First-principles data

Calculations on MgZn2Zr [No. 123] with PET-MAD-S 1.6 (machine-learned potential) yield a cell volume V (Z = 1) of 71.82 Å³.
Calculations on Al5GePt4 [No. 65] with DFT-r2SCAN yield a unit cell volume (20 atoms) of 303.1 Å³.
With DFT-PBE, we obtain for MgSiO3 [C2/m] a unit-cell volume of 208.0 Å³, a number of atoms in the cell of 20 and a volume per atom of 10.40 Å³.
With MACE-MPA-0 (machine-learned potential), we obtain for NbO8Ti2Zr [No. 115] a conventional cell volume (12 atoms) of 130.2 Å³.
Calculations on O2SnSr [No. 99] with rev-vdW-DF2 yield a cell volume (Z = 1) of 67.75 Å³ and a volume per atom of 16.94 Å³.
With MACE-MPA-0 (machine-learned potential), we obtain for IrCu3 [P-6m2] a unit cell volume of 51.35 Å³ and a number of formula units Z of 1.
Calculations on NpAl3 [Pm-3m] with SevenNet-0 (machine-learned potential) (remark: not the ground state) yield a unit cell volume of 76.96 Å³ and a number of atoms in the cell of 4.
Calculations on CdHg3S3Se [No. 160] with Stillinger-Weber (force field) yield a unit cell volume (hexagonal axes) of 618.4 Å³ and a number of formula units Z of 3.
With r2SCAN+rVV10, we obtain for Ba6OS2Se3 [No. 12] a unit-cell volume (Z = 2) of 773.0 Å³.
Calculations on BaCu2SnS4 [P3121] with DFT-r2SCAN yield a cell volume (Z = 3) of 555.6 Å³.
With r2SCAN0, we obtain for cesium hexafluorohafnate [No. 164] a volume of the unit cell (Z = 1) of 174.5 Å³ and a volume per atom of 19.39 Å³.
Calculations on LiTi [No. 129] with rMS-RPBEl yield a unit cell volume of 76.00 Å³ and a number of atoms in the cell of 4.